{"formula": "BaGa(BO3)F2", "sg": "No. 176", "case": "K_Ba defect", "xc": "the study of a defect (r²SCAN, against HSE06's band edges, with one trapped carrier's self-interaction removed)", "defect's formation energy in mid-gap, under the growth that favours it [eV]": -0.13}